Compound & Space group & Functional & Unit cell volume (4 atoms) [Å³] \\
\hline
AlInAs$_2$ & P4/mmm & PBE & 86.14 \\